Calculated properties

r2SCAN predicts that W5Mo in P4/mmm has a unit cell volume (6 atoms) of 95.12 Å³.